Calculated properties

Pd2PtAu6 [C2/m] | r2SCAN | states at the Fermi level: 0.32 per eV per atom
Y2Fe3CoSi4 [P-4m2] | r2SCAN | electrons per atom (filled shells, Si 3p): 3.1 | band centre from the Fermi level (filled shells, Si 3p): -3.47 eV
La6Ir3Au2 [C2/m] | r2SCAN | elastic constant (C11): 87.6 GPa | elastic constant (C12): 37.8 GPa | elastic constant (C13): 35.5 GPa | elastic constant (C22): 88.8 GPa | elastic constant (C23): 36.0 GPa | elastic constant (C33): 62.6 GPa
Hf5Nb3 [Pmma] | PBEsol | volume: 20.1 Å³/atom
Ca3PdIn3Sn2 [P-62m] | r2SCAN | permittivity at 633 nm (ε1): -5.1 | permittivity at 633 nm (ε2): 27
C10H10Cl2N2S2Zn [C2/c] | r2SCAN+rVV10 | quadrupole coupling size (Zn): 1.70 MHz | highest NQR line (Zn): 0.509 MHz | field gradient Vzz (S): 19.7 ×10²¹ V/m² | field gradient's asymmetry (S): 0.17 | quadrupole coupling size (S): 33.1 MHz | highest NQR line (S): 16.6 MHz
monoclinic zirconium oxide, Va_Zr center | PBE0 (remark: the host may rearrange around v_Zr(-1); v_Zr can rearrange into a lower defect) | transition level above valence band (-1/-4): 2.41 eV
Ti2ON(001) [P4/mmm], terminated by TiO over TiN | r2SCAN | work function: 1.86 eV
Ni5AlSi2 [Pbam] | r2SCAN | unscreened plasma energy of free electrons: 3.99 eV | least unscreened plasma energy over polarisations: 3.59 eV | lowest plasmon: 19.87 eV | plasmonic quality −ε1/ε2 at 633 nm: 0.28 | sunlight absorbed by an opaque piece: 40 % | daylight through a 10 nm film: 30 %
BaMg(CO3)2 [R-3c] | r2SCAN | strongest Raman line: 121 cm-1 | strongest Raman line percent of area: 53 | strongest Raman line efficiency: 85 ×10⁻⁹ per cm per sr | total Raman efficiency: 160 ×10⁻⁹ per cm per sr | mean electronic permittivity: 2.69
Pb5SnS2Te4 [Pm] | r2SCAN | lattice constant a: 7.719 Å | lattice constant b: 4.476 Å | lattice constant c: 11.08 Å
B5N2P2As [I-4m2], under 2.5 GPa | HSE06 | calculated smallest direct gap: 1.077 eV
NiRh3In4 [I4/mmm] | r2SCAN | absorption of a small sphere in water (400 to 700 nm): 21 μm²/μm³ | absorption of a small sphere in water (700 to 1350 nm): 8.1 μm²/μm³
Y2CoNiB2N2 [P-4m2] | r2SCAN | elastic constant (C11): 313 GPa | elastic constant (C12): 155 GPa | elastic constant (C13): 126 GPa | elastic constant (C33): 368 GPa | elastic constant (C44): 117 GPa | elastic constant (C66): 162 GPa
Ce3PS2 [Immm] | r2SCAN | energy of formation: -2.19 eV/atom
Cu9Al2Ge [P4/mmm] | r2SCAN | reflectance (450 nm): 49 % | reflectance (550 nm): 59 % | reflectance (633 nm): 78 % | reflectance (650 nm): 79 %
PdNiCuSn [I-4m2] | PBEsol | energy of formation: -0.28 eV/atom
IrAsTe [P213] | r2SCAN | mean longitudinal polar phonon: 27 meV
Pnma SrV2O6(001) on F-43m AlAs(110) | r2SCAN+rVV10 | work of separation: 0.64 J/m² | shortest distance across: 1.80 Å | interface dipole: -1.26 eV
Y2InGe2 [Cmmm] | r2SCAN | absorption of a small sphere in water (400 to 700 nm): 16 μm²/μm³ | absorption of a small sphere in water (700 to 1350 nm): 4.6 μm²/μm³
Y3ZnN [Pnma] | r2SCAN | field gradient Vzz (Zn): 1.59 ×10²¹ V/m² | field gradient's asymmetry (Zn): 1 | quadrupole coupling size (Zn): 4.68 MHz | highest NQR line (Zn): 1.24 MHz | field gradient Vzz (N): -0.50 ×10²¹ V/m² | field gradient's asymmetry (N): 0.55
TiGe2 (010)/CaSe (100) interface, lattice match 2 | r2SCAN+rVV10 with HSE06 band edges (remark: this method failed a lab check: a barrier's change between two metals on one substrate) | electron barrier: 0.919 eV | hole barrier: 1.93 eV
TaNS [R-3m] | r2SCAN+rVV10 shifted to the HSE06 gap | refractive index at 589 nm (across c): 3.93 | refractive index at 589 nm (along c): 3.15
SrCa3La2Sb2O12 [P1] | r2SCAN | shear modulus: 65.7 GPa | Young's modulus: 169 GPa | Poisson ratio: 0.29 | density: 5.51 g/cm³ | hydrostatic bulk modulus: 133 GPa | universal anisotropy index: 0.17
Y6Sn2ON [Fm-3m] | r2SCAN | volume: 21.8 Å³/atom
MnInTaO6 [P42nm] | r2SCAN+U (remark: without LO-TO splitting) | top optical phonon: 823 cm-1
LiBaPuBr6 [P-31c] | r2SCAN+U | field gradient Vzz (Li): -0.01 ×10²¹ V/m² | field gradient's asymmetry (Li): 0.12 | quadrupole coupling size (Li): 0.0093 MHz | highest NQR line (Li): 0.0047 MHz | field gradient Vzz (Ba): -1.18 ×10²¹ V/m² | field gradient's asymmetry (Ba): 0.20
Cd3(SeO3)2Cl2 [C2/m] | r2SCAN shifted to the HSE06 gap | refractive index at long wavelengths: 1.88 | electronic permittivity: 3.53 | refractive index at 589 nm: 1.92 | birefringence at long wavelengths: 0.092 | birefringence at 589 nm: 0.099 | Abbe number: 32
NaInPu2Cl8 [P2/m] | r2SCAN+U | net moment: 0.00 μB/atom
RbAl(NH2)4 [P4/n] | r2SCAN+rVV10 | hole mass (in the ab plane): 17 m_e | hole mass (along c): 2.7 m_e
Ti3.75Mn1.25Ge3 [P63/mcm], chemically disordered alloy | r2SCAN | mean sizes of spin moments in atomic spheres (Mn): 3.47 μB | mean sizes of spin moments in atomic spheres (Ti): 0.14 μB
YScNi [C2/m] | r2SCAN | site moments (Y): 0.06 μB | site moments (Sc): 0.05 μB